{"compound": "ZnFeAs2O7", "space_group": "P21/c", "method": "hybrid DFT (HSE06)", "largest sphere-integrated Fe moment magnitude [μB]": 3.38}
{"compound": "Hg3GeSe4", "space_group": "C2", "method": "HSE06+D3(BJ)", "lowest Γ-point phonon frequency excluding acoustic modes (imaginary reported as negative) [cm-1]": 23.29}
{"compound": "rubidium potassium neptunium sulfide Rb2KNpS4", "space_group": "P2/m", "method": "r²SCAN+rVV10", "energy above the convex hull [meV/atom]": 61, "atomization energy per atom [eV per atom]": 4.00, "volumetric mass density [g/cm³]": 4.04, "E_form (SOC) [eV per atom]": -1.534}
{"compound": "intermetallic HfTi2Zn9", "space_group": "R-3m", "method": "DFT (r2SCAN)", "Zn–Zn nearest-neighbor distance [angstrom]": 2.47, "shortest Ti–Zn bond length [angstrom]": 2.89, "shortest Hf–Zn bond length [angstrom]": 2.91}
{"compound": "TaCo3", "space_group": "P63/mmc", "system": "Rh substituting for Co, 1 in 18", "method": "DFT (r2SCAN)", "ΔE_sub [eV]": -0.49}
{"compound": "AlGeTe", "space_group": "R-3m", "system": "at 300 K", "method": "r²SCAN+rVV10", "lattice thermal conductivity κ_L in the a direction [W/(m K)]": 28, "b-direction phonon thermal conductivity k_ph [W/(m K)]": 28, "lattice thermal conductivity κ_l in the c direction [W/(m K)]": 2.0}
{"compound": "intermetallic PtNi2Al", "space_group": "I-4m2", "method": "DFT-LDA", "ΔE_f [eV per atom]": -0.57}
{"compound": "LaYZn2As2O2", "space_group": "P4mm", "system": "Zr at the La position (Zr_La)", "method": "hybrid DFT (HSE06)", "charge-state transition level (+/0) referenced to the VBM [eV]": 1.37, "charge-state transition level (+/0) under the CBM [eV]": 0.20}
{"compound": "calcium yttrium telluride CaY2Te4", "space_group": "P2/m", "system": "absolute temperature 600 K", "method": "r²SCAN+rVV10", "median free path of the heat carriers [nm]": 12, "median v_g (heat carriers) [km s⁻¹]": 1.6, "thermal-conductivity-weighted median phonon lifetime [ps]": 8.5}
{"compound": "amorphous Hf50Al25La25 oxynitride with 11% N", "method": "r²SCAN with HSE06's shift", "remark": "a learned potential made the glass", "computed E_Tauc [eV]": 4.454, "optical constant n at 633 nm": 2.076}
{"compound": "BaNiO3(10-10) (P6_3/mmc)/LaFeO3(110) (Pnma) stack", "method": "r²SCAN+rVV10", "work of separation per unit area [J/m2]": 1.14, "minimum interfacial distance [angstrom]": 2.50, "interface dipole [eV]": -1.40}
{"compound": "Ta2Mo3", "space_group": "R-3m", "method": "MS1", "V/N [A^3/atom]": 16.3}